| Compound | Functional | Minimum direct band gap Eg (G0W0 on r2SCAN) [eV] | Energy of the minimum direct gap above Eg in r²SCAN-based G₀W₀ [eV] |
|---|---|---|---|
| scheelite-type hafnium germanate | G0W0@r2SCAN | 6.97 | 0.11 |